{"compound": "CaAu2(SO4)4", "space_group": "C2/m", "system": "n-type carriers", "method": "r2SCAN + spin-orbit coupling", "remark": "The electrons are so heavy that they may hop rather than move in bands, which the calculation assumes", "Seebeck coefficient at 900 K (doping 1e+18 per cm³) [μV/K]": -824, "Seebeck coefficient at 900 K (doping 1e+19 per cm³) [μV/K]": -626, "Seebeck coefficient at 900 K (doping 1e+20 per cm³) [μV/K]": -427, "Seebeck coefficient at 900 K (doping 1e+21 per cm³) [μV/K]": -228}
{"compound": "Ba3Ge2N2", "space_group": "P2_1/m", "method": "r2SCAN+rVV10", "elastic constant (C11) [GPa]": 85.4, "elastic constant (C12) [GPa]": 27.0, "elastic constant (C13) [GPa]": 30.2, "elastic constant (C22) [GPa]": 76.1, "elastic constant (C23) [GPa]": 24.1, "elastic constant (C33) [GPa]": 101}
{"compound": "Rb2CuF5", "space_group": "P4/mmm", "method": "r2SCAN", "field gradient Vzz (Rb) [×10²¹ V/m²]": 4.11, "field gradient's asymmetry (Rb)": 0.20, "quadrupole coupling size (Rb) [MHz]": 13.3, "highest NQR line (Rb) [MHz]": 6.68, "field gradient Vzz (Cu) [×10²¹ V/m²]": 8.56, "field gradient's asymmetry (Cu)": 0.00}
{"compound": "minrecordite (CaZn(CO3)2)", "method": "r2SCAN", "nearest neighbours (C–O) [Å]": 1.29, "nearest neighbours (Zn–O) [Å]": 2.10, "nearest neighbours (Ca–O) [Å]": 2.36}
{"compound": "P6222 NbGe2(10-10) on F-43m SiC(110)", "method": "r2SCAN+rVV10 with HSE06 band edges", "remark": "this method failed a lab check: a barrier's change between two metals on one substrate", "electron barrier [eV]": 0.764, "hole barrier [eV]": 1.46}
{"compound": "ZnWSe4", "space_group": "P2_12_12", "method": "PET-OMAD-S (machine-learned potential)", "energy relative to the P2/c order [meV/atom]": -19.89}
{"compound": "Y4Rh2Co2BC", "space_group": "I4/mmm", "system": "-1% uniaxial strain along [001]", "method": "SevenNet-l3i5 (machine-learned potential)", "volume [Å³/atom]": 18.1}
{"compound": "InSbSe", "space_group": "Pm", "system": "n-type carriers", "method": "HSE06 + spin-orbit coupling", "highest power factor over relaxation time (with a coefficient of at least 100 microvolt per K, 300 K) [×10¹⁰ W/(m K² s)]": 2.6, "highest power factor over relaxation time (with a coefficient of at least 100 microvolt per K, 600 K) [×10¹⁰ W/(m K² s)]": 19}
{"compound": "Ni4Pd2O9", "space_group": "P-3c1", "method": "r2SCAN+U", "states at the Fermi level [per eV per atom]": 0.24}
{"compound": "half-Heusler TiIrAs", "space_group": "F-43m", "system": "holes", "method": "r2SCAN + spin-orbit coupling", "remark": "The undoped crystal's own electrons and holes change the coefficient by 10 μV/K or more up to 10¹⁸ per cm³ at 900 K, and the second set's often at heavier doping and lower temperature too. Those values hang on the gap, and on giving electrons and holes the same relaxation time. r2SCAN usually makes a gap too narrow. HSE06 gives these bands a gap of 1.42 eV", "Seebeck coefficient at 900 K (doping 1e+18 per cm³) [μV/K]": 429, "Seebeck coefficient at 900 K (doping 1e+19 per cm³) [μV/K]": 512, "Seebeck coefficient at 900 K (doping 1e+20 per cm³) [μV/K]": 325, "Seebeck coefficient at 900 K (doping 1e+21 per cm³) [μV/K]": 171}
{"compound": "PuHSe", "space_group": "P-6m2", "method": "r2SCAN", "sunlight absorbed by an opaque piece [%]": 75, "daylight through a 10 nm film [%]": 74, "mean interband ε2 from 800 to 2500 nm": 7.1}
{"compound": "La4Au3Al", "space_group": "Pmm2", "method": "r2SCAN", "electrons per atom (filled shells, Al 3p)": 2.1, "band centre from the Fermi level (filled shells, Al 3p) [eV]": -1.47}
{"compound": "TlSn2Cl5", "space_group": "I4/mcm", "method": "r2SCAN+rVV10", "highest phonon frequency [cm-1]": 261, "highest longitudinal phonon frequency at gamma [cm-1]": 259, "mean phonon frequency [cm-1]": 111, "Debye temperature of the mean phonon frequency [K]": 212, "widest phonon gap [cm-1]": 0, "zero point energy [meV/atom]": 20.6}
{"compound": "PbGaAlO4", "space_group": "P4/nbm", "method": "r2SCAN", "lowest optical phonon at the zone centre (negative if imaginary) [cm⁻¹]": -68.43}
{"compound": "Zn2GaTaN4", "space_group": "Pmn2_1", "method": "r2SCAN", "volume [Å³/atom]": 12.2}
{"compound": "film of TiSi2 (111) (Fddd) on LaPb3 (100)", "method": "r2SCAN+rVV10", "work of separation [J/m²]": 1.71, "shortest distance across [Å]": 2.67, "contact potential [eV]": 1.20}
{"compound": "NdEr3S6", "space_group": "P2_1/m", "system": "point defect N_S, site 2e at 0.39 0.25 0.56", "method": "r2SCAN with HSE06 band edges", "remark": "further charges may be stable", "unpaired electrons (charge 0)": 1, "unpaired electrons (charge -1)": 0.00}
{"compound": "CaAl4S7", "space_group": "Pmn21", "system": "interstitial Al, in the growth that favours it most", "method": "r2SCAN with HSE06 band edges", "remark": "further charges may be stable", "formation energy with Fermi level in mid gap [eV]": 0.70}
{"compound": "Mg2Pd3O8", "space_group": "C2/m", "system": "at 600 K", "method": "r2SCAN", "lattice thermal conductivity within one 100 nm grain (a) [W/(m K)]": 3.8, "lattice thermal conductivity within one 100 nm grain (b) [W/(m K)]": 10, "lattice thermal conductivity within one 100 nm grain (c) [W/(m K)]": 11}
{"compound": "Zr10Cu4InGa", "space_group": "Cmmm", "method": "r2SCAN", "mean distance from Ga to its 12 nearest neighbours [Å]": 3.096}
{"compound": "CeIClF", "space_group": "R3m", "method": "r2SCAN+rVV10", "net magnetic moment [μB/atom]": 0.00}
{"compound": "C15H14CoN2O4", "space_group": "P-1", "method": "r2SCAN+rVV10", "volume [Å³/atom]": 9.4}
{"compound": "Cu2CdSnSe2S2", "space_group": "C2", "system": "Cd vacancy, in the growth that favours it most", "method": "r2SCAN with HSE06 band edges", "formation energy with Fermi level in mid gap [eV]": 1.42}
{"compound": "defect chalcopyrite MnGa2Se4", "system": "at 600 K", "method": "r2SCAN", "cubic forces at classical thermal displacements percent of harmonic": 26, "four phonon percent of heat carrying phonons scattering": 15, "tunnelling percent of conductivity": 3}